First-principles data

formula & space group & system & functional & carbon adsorption energy predicted by a machine-learning interatomic potential on a structure optimised by the potential rather than by DFT [eV] & oxygen adsorption energy predicted by a machine-learning interatomic potential on a structure optimised by the potential rather than by DFT [eV] & carbon adsorption energy minus oxygen adsorption energy from a machine-learning force field (MLFF), on an MLFF-optimised structure not optimised by DFT [eV] \\
\hline
C$_{2}$Fe$_{17}$Y$_{2}$ & C2/m, No. 12 & (110) surface, slab: large & learned potential, on a structure that it relaxed and DFT didn't & 0.76 & -1.77 & 2.53 \\